Simulation summary

According to r²SCAN+rVV10, C<sub>16</sub>H<sub>16</sub>Cl<sub>2</sub>N<sub>4</sub>O<sub>6</sub> (P-1) has a hole mass (at 5° from the normal to the bc plane) of 1.9 m_e, a hole mass (at 10° from the normal to the ab plane) of 8.7 m_e and a hole mass (at 5° from b) of 39 m_e.
At the r²SCAN+rVV10 level, Mg<sub>2</sub>In<sub>2</sub>Se<sub>4</sub>S (P-3m1) shows a hole mass (in the ab plane) of 1.2 m_e.
According to r²SCAN+rVV10, NaBiTeS (R3m) has a hole mass (in the ab plane) of 0.82 m_e and a hole mass (along c) of 2.0 m_e.
According to r2SCAN, Ag<sub>2</sub>SnF<sub>6</sub> (P4<sub>2</sub>/mnm) has a hole mass (in the ab plane) of 4.5 m_e and a hole mass (along c) of 18 m_e.
At the r2SCAN level, Gd<sub>2</sub>TiO<sub>5</sub> (Pnma) shows a hole mass (along a) of 2.5 m_e, a hole mass (along b) of 7.5 m_e and a hole mass (along c) of 8.7 m_e.
At the r2SCAN level, KLiS (P6<sub>3</sub>/mmc) shows a hole mass (in the ab plane) of 1.1 m_e and a hole mass (along c) of 5.0 m_e.
At the r²SCAN+rVV10 level, Ca<sub>8</sub>AuBi<sub>5</sub> (I-4) shows a hole mass (in the ab plane) of 0.73 m_e and a hole mass (along c) of 0.90 m_e.
At the r2SCAN level, SrScNpO<sub>6</sub> (P-31c) shows a hole mass (in the ab plane) of 4.1 m_e and a hole mass (along c) of 4.0 m_e.
According to r²SCAN+rVV10, Tl2AcSbTe4 (P2/m) has a hole mass (at 3° from the normal to the ab plane) of 0.25 m_e, a hole mass (along b) of 0.30 m_e and a hole mass (at 3° from a) of 0.34 m_e.
According to r²SCAN+rVV10, Ba<sub>2</sub>PbTe<sub>3</sub> (Immm) has a hole mass (along b) of 0.50 m_e, a hole mass (along a) of 1.3 m_e and a hole mass (along c) of 1.4 m_e.
At the r²SCAN+rVV10 level, C<sub>18</sub>H<sub>13</sub>AuFP (P-1) shows a hole mass (at 19° from the normal to the bc plane) of 7.9 m_e, a hole mass (at 18° from [11−1]) of 22 m_e and a hole mass (at 16° from the normal to the ab plane) of 46 m_e.
According to r²SCAN+rVV10, Ge<sub>3</sub>As<sub>2</sub>Se<sub>6</sub> (R-3m) has a hole mass (in the ab plane) of 0.21 m_e and a hole mass (along c) of 2.8 m_e.
According to r2SCAN, Ag<sub>3</sub>TaO<sub>4</sub> (C2/c) has a hole mass (at 8° from the normal to the ab plane) of 1.0 m_e, a hole mass (at 8° from a) of 1.9 m_e and a hole mass (along b) of 8.9 m_e.
According to r²SCAN+U, Ca<sub>3</sub>Fe<sub>2</sub>(SeO<sub>3</sub>)<sub>6</sub> (R-3c) has a hole mass (in the ab plane) of 17 m_e and a hole mass (along c) of 11 m_e.
According to r2SCAN, BaAg<sub>2</sub>GeS<sub>4</sub> (I-42m) has a hole mass (in the ab plane) of 0.50 m_e and a hole mass (along c) of 0.90 m_e.
At the r2SCAN level, Ba6Ge2O (P21/c) shows a hole mass (at 25° from [101]) of 1.2 m_e, a hole mass (along b) of 3.0 m_e and a hole mass (at 11° from [10−1]) of 3.0 m_e.
At the r²SCAN+rVV10 level, Cs<sub>2</sub>Zr<sub>7</sub>CCl<sub>18</sub> (R-3) shows a hole mass (in the ab plane) of 27 m_e and a hole mass (along c) of 9.4 m_e.
At the r2SCAN level, K<sub>6</sub>PbF<sub>8</sub> (R-3) shows a hole mass (in the ab plane) of 33 m_e and a hole mass (along c) of 38 m_e.
At the r²SCAN+rVV10 level, Os<sub>2</sub>NBr<sub>8</sub> (C2/m) shows a hole mass (along b) of 0.49 m_e, a hole mass (at 12° from the normal to the ab plane) of 3.0 m_e and a hole mass (at 12° from a) of 13 m_e.
At the r2SCAN level, KLiYF<sub>5</sub> (P2<sub>1</sub>/c) shows a hole mass (along [10−1]) of 2.7 m_e and a hole mass (at 2° from [101]) of 33 m_e.
At the r2SCAN level, BaPdO<sub>3</sub> (C2/m) shows a hole mass (along a) of 3.0 m_e, a hole mass (along b) of 5.1 m_e and a hole mass (normal to the ab plane) of 5.5 m_e.
At the r²SCAN+rVV10 level, CsZnGaBr<sub>4</sub> (P2<sub>1</sub>/m) shows a hole mass (along a) of 0.49 m_e, a hole mass (normal to the ab plane) of 4.1 m_e and a hole mass (along b) of 4.5 m_e.
At the r²SCAN+rVV10 level, CsK2Na3Cl6 (C2/m) shows a hole mass (along c) of 0.93 m_e, a hole mass (along b) of 4.3 m_e and a hole mass (normal to the bc plane) of 30 m_e.
At the r²SCAN+rVV10 level, Na<sub>3</sub>Y<sub>2</sub>PuTe<sub>6</sub> (C2/m) shows a hole mass (along b) of 0.64 m_e, a hole mass (along a) of 1.6 m_e and a hole mass (normal to the ab plane) of 6.2 m_e.
At the r2SCAN level, FrRb4Au5 (P4/mmm) shows a hole mass (in the ab plane) of 0.22 m_e and a hole mass (along c) of 0.21 m_e.
At the r2SCAN level, CaMgPuO<sub>6</sub> (P-31c) shows a hole mass (in the ab plane) of 6.5 m_e and a hole mass (along c) of 2.9 m_e.
According to r²SCAN+rVV10, C<sub>10</sub>H<sub>11</sub>NO<sub>3</sub>S (P-1) has a hole mass (at 14° from a) of 12 m_e and a hole mass (at 9° from c) of 24 m_e.
According to r²SCAN+rVV10, Y<sub>3</sub>AsSe<sub>6</sub> (Cmc2<sub>1</sub>) has a hole mass (along a) of 1.0 m_e, a hole mass (along c) of 1.3 m_e and a hole mass (along b) of 4.2 m_e.
According to r²SCAN+rVV10, Na<sub>3</sub>LaY<sub>2</sub>Te<sub>6</sub> (C2/m) has a hole mass (along a) of 0.52 m_e, a hole mass (along b) of 0.53 m_e and a hole mass (normal to the ab plane) of 1.9 m_e.
At the r²SCAN+rVV10 level, tetragonal CsPb2Br5 (I4/mcm) shows a hole mass (in the ab plane) of 1.7 m_e and a hole mass (along c) of 5.8 m_e.
At the r²SCAN+rVV10 level, Ag<sub>3</sub>SbSe<sub>4</sub> (Pmn2<sub>1</sub>) shows a hole mass (along a) of 0.44 m_e, a hole mass (along b) of 3.3 m_e and a hole mass (along c) of 7.4 m_e.
According to r2SCAN, YF<sub>3</sub> (P6<sub>3</sub>cm) has a hole mass (in the ab plane) of 20 m_e and a hole mass (along c) of 3.2 m_e.